First-principles data

| compound | symmetry | theory | result |
|---|---|---|---|
| Sb$_2$OCl$_8$ | C2/m, No. 12 | r²SCAN+D4 | unit cell volume (44 atoms) 1253 Å³ |
| Os$_2$GeSi$_2$ | Pbcn, No. 60 | r2SCAN | unit cell volume (40 atoms) 578.4 Å³; volume per atom 14.46 Å³ |